Simulation summary

[r2SCAN] Gd3MoO7 (P212121), O 1s core level, reference: IrO2, in space group 136: initial-state contribution to the core-level shift = -1.36 eV
[r2SCAN] Sr4IrO6 (R-3c), Sr 3d core level, reference: strontium, in space group 225: initial-state contribution to the core-level shift = -3.15 eV
[r2SCAN] MgV2O4 (I41/a), V 2p core level, reference: vanadium, in space group 229: initial-state contribution to the core-level shift = 0.40 eV
[r2SCAN] Ca1 O8 V3 (C2/m), V(2p) photoemission peak, reference: vanadium, in space group 229: initial-state contribution to the core-level shift = 1.75 eV
[r2SCAN] O7 P2 V1 (P2₁), V(2p) photoemission peak, reference: vanadium, in space group 229: initial-state contribution to the core-level shift = 2.18 eV